DFT results

r2SCAN meta-GGA predicts that Cu3SbTeS3 in R3m, #160 has a DOS within ~0.4 eV of EF of 0.402 states/eV per atom, an ω_max(Γ) of the simulation cell of 277.8 1/cm and an excess enthalpy over a mechanical mixture of P-43m Cu3SbS4 and P-43m Cu3SbTe4 of 37.88 meV per atom.
revTPSS gives Ta5Al6 in Cmmm, #65 a DOS within ~0.4 eV of EF of 0.512 states/eV per atom.
DFT (PBEsol) predicts that Fe2PtNi9 in Cmmm (+3% uniaxial strain along [001], other dimensions held) has a DOS within ~0.4 eV of EF of 1.123 states/eV per atom, a spin polarization P close to the Fermi level of -52.61 %, a highest spin magnetic moment among all atomic sites of 2.861 Bohr magnetons and a uniaxial tensile stress (negative in compression) of 8.438 GPa.
TM gives Sc8Fe3RuPd4 in I4/mmm, #139 a DOS within ~0.4 eV of EF of 0.402 states/eV per atom.